{"compound": "tetragonal Au₅SiSb", "space_group": "No. 123", "method": "r²SCAN", "density of states at the Fermi level with spin-orbit coupling [per eV per atom]": 0.24}
{"compound": "La2PtAuGe4", "space_group": "Amm2", "method": "r²SCAN", "density of states at the Fermi level with spin-orbit coupling [per eV per atom]": 0.35}
{"compound": "tetragonal La₂RhAu₃Al₄", "space_group": "No. 115", "method": "r²SCAN", "density of states at the Fermi level with spin-orbit coupling [per eV per atom]": 0.58}
{"compound": "monoclinic Y₃Au₄Ge₂", "space_group": "No. 12", "method": "r²SCAN", "density of states at the Fermi level with spin-orbit coupling [per eV per atom]": 0.28}
{"compound": "Ti4TaPt5", "space_group": "P4/mmm", "method": "r²SCAN", "density of states at the Fermi level with spin-orbit coupling [per eV per atom]": 0.57, "atomization energy per atom with SOC [eV per atom]": 6.11}
{"compound": "trigonal ordered W₀.₇₅Mo₀.₂₅Te₀.₅Se₀.₅S", "space_group": "No. 156", "method": "r2SCAN+rVV10", "density of states at the Fermi level with spin-orbit coupling [per eV per atom]": 0.08}
{"compound": "rhombohedral TiTa₄", "space_group": "No. 166", "method": "r²SCAN", "density of states at the Fermi level with spin-orbit coupling [per eV per atom]": 1.48, "atomization energy per atom with SOC [eV per atom]": 6.90}
{"compound": "La3AgAu2", "space_group": "P4/mmm", "method": "r²SCAN", "density of states at the Fermi level with spin-orbit coupling [per eV per atom]": 0.74}
{"compound": "orthorhombic HfTi₅Ru₆", "space_group": "No. 71", "method": "r²SCAN", "density of states at the Fermi level with spin-orbit coupling [per eV per atom]": 0.19, "atomization energy per atom with SOC [eV per atom]": 6.31}
{"compound": "hexagonal HfCuGa", "space_group": "No. 194", "method": "r²SCAN", "density of states at the Fermi level with spin-orbit coupling [per eV per atom]": 0.61}
{"compound": "Rh4SnAs3", "space_group": "Pm", "method": "r²SCAN", "density of states at the Fermi level with spin-orbit coupling [per eV per atom]": 0.43}
{"compound": "hexagonal ordered Rb₀.₅Na₀.₅Tl₂", "space_group": "No. 191", "method": "r²SCAN", "density of states at the Fermi level with spin-orbit coupling [per eV per atom]": 0.37}
{"compound": "orthorhombic ZrReSi₂", "space_group": "No. 55", "method": "r²SCAN", "density of states at the Fermi level with spin-orbit coupling [per eV per atom]": 0.50}
{"compound": "triclinic Hg₂TaV₂S₆", "space_group": "No. 2", "method": "r2SCAN+rVV10", "density of states at the Fermi level with spin-orbit coupling [per eV per atom]": 0.32}
{"compound": "tetragonal In₂Bi", "space_group": "No. 139", "method": "r2SCAN+rVV10", "density of states at the Fermi level with spin-orbit coupling [per eV per atom]": 0.48}
{"compound": "orthorhombic La₂Ag₃Sn₆", "space_group": "No. 63", "method": "r²SCAN", "density of states at the Fermi level with spin-orbit coupling [per eV per atom]": 0.38}
{"compound": "LaPdAuGa2", "space_group": "P4/nmm", "method": "r²SCAN", "density of states at the Fermi level with spin-orbit coupling [per eV per atom]": 0.51}
{"compound": "rhombohedral Ba₂Rh₆SnAs", "space_group": "No. 148", "method": "r²SCAN", "density of states at the Fermi level with spin-orbit coupling [per eV per atom]": 0.97}
{"compound": "rhombohedral Sc₂HfFe₉", "space_group": "No. 166", "method": "r²SCAN", "density of states at the Fermi level with spin-orbit coupling [per eV per atom]": 0.55, "atomization energy per atom with SOC [eV per atom]": 4.72}
{"compound": "hexagonal Zr₅GaBi₃", "space_group": "No. 193", "method": "r²SCAN", "density of states at the Fermi level with spin-orbit coupling [per eV per atom]": 0.32}
{"compound": "SrIrIn5", "space_group": "P4/mmm", "method": "r²SCAN", "density of states at the Fermi level with spin-orbit coupling [per eV per atom]": 0.31}
{"compound": "TiP-type HfP", "space_group": "P63/mmc", "method": "r²SCAN", "density of states at the Fermi level with spin-orbit coupling [per eV per atom]": 0.26, "atomization energy per atom with SOC [eV per atom]": 6.14}
{"compound": "rhombohedral La₂Pt₆InB", "space_group": "No. 166", "method": "r²SCAN", "density of states at the Fermi level with spin-orbit coupling [per eV per atom]": 0.20}
{"compound": "trigonal PdAuSb₂", "space_group": "No. 164", "method": "r²SCAN", "density of states at the Fermi level with spin-orbit coupling [per eV per atom]": 0.39}